Computed values

Crystal, Space group, Theory, Remark, Result
Ir3Sn7, "Im-3m, no. 229", r²SCAN, -, conventional cell volume (40 atoms) 838.0 Å³
YInGa2Al2As6, Cm, GGA-PBEsol, -, conventional cell volume (24 atoms) 605.7 Å³; volume per atom 25.24 Å³
Pt5InP, P4/mmm, PET-OMAD-S (machine-learned potential), -, conventional cell volume (7 atoms) 108.6 Å³
MgCdTe2, "I-42d, no. 122", HSEsol, -, conventional cell volume 537.1 Å³; number of formula units Z 4
antifluorite Rh2P, -, SevenNet-0 (machine-learned potential), -, conventional cell volume (Z = 4) 172.8 Å³; volume per atom 14.40 Å³
Fe5Co3, "I4/mmm, no. 139", GGA-PBEsol, -, conventional cell volume (16 atoms) 176.4 Å³
L12 Pt3Ni, Pm-3m, DFT-LDA, not the ground state, conventional cell volume 54.58 Å³; number of formula units Z 1; volume per atom 13.65 Å³
Sc4Se3S, "Pm-3m, no. 221", r²SCAN, -, conventional cell volume 157.7 Å³; number of formula units Z 1
Mg2SSe, R-3m, RPBE, -, conventional cell volume (hexagonal axes) 244.5 Å³; number of formula units Z 3
BP, "P4_2/mnm, no. 136", GFN1-xTB (tight binding), -, conventional cell volume 101.9 Å³; number of atoms in the cell 8
TiSTe, R-3m, rVV10, -, "conventional cell volume (hexagonal axes, Z = 6) 436.1 Å³"
Nb2PdSn, Immm, r2SCAN+rVV10, -, conventional cell volume (8 atoms) 139.8 Å³; volume per atom 17.48 Å³
NaVS2, "C2/m, no. 12", MACE-MPA-0 (machine-learned potential), -, conventional cell volume (Z = 2) 144.0 Å³; volume per atom 18.00 Å³
ZnBeS2, "R3m, no. 160", r2SCANh, -, conventional cell volume (hexagonal axes) 203.8 Å³; number of formula units Z 3
rock-salt VN, Fm-3m, revPBE, doubtful: the cell's symmetry or starting geometry may have kept it from a lower structure, conventional cell volume 70.71 Å³; number of atoms in the cell 8
B4N3P, "Cm, no. 8", r²SCAN, -, conventional cell volume (16 atoms) 116.6 Å³
Y3InO, "Pm-3m, no. 221", MACE-MPA-0 (machine-learned potential), -, conventional cell volume 112.2 Å³; number of formula units Z 1
Ta2Mn, "I4/mmm, no. 139", AM05, -, conventional cell volume (6 atoms) 90.81 Å³
LaPt2Sn2, "P2_1/m, no. 11", r²SCAN, -, conventional cell volume (Z = 2) 227.9 Å³
Sc4Sb2AsP, P2/m, r²SCAN, -, conventional cell volume (8 atoms) 179.0 Å³
Zr5C4N, "Immm, no. 71", r²SCAN, -, conventional cell volume (Z = 2) 257.9 Å³; volume per atom 12.89 Å³
MgAsSe2Br, "C2/m, no. 12", PET-OMat-S (machine-learned potential), -, conventional cell volume 528.0 Å³; number of formula units Z 4
WIr5Al4, "P4/mmm, no. 123", HSEsol, -, conventional cell volume (10 atoms) 133.2 Å³
Cd2STe, P4/mmm, GGA-PBEsol, -, conventional cell volume (4 atoms) 94.62 Å³